Calculated properties

Calculations on monoclinic F2Ir2SSe [Pm, monoclinic] with PET-MAD-S 1.6+D3(BJ) (machine-learned potential) yield a cell volume per atom of 17 A^3/atom.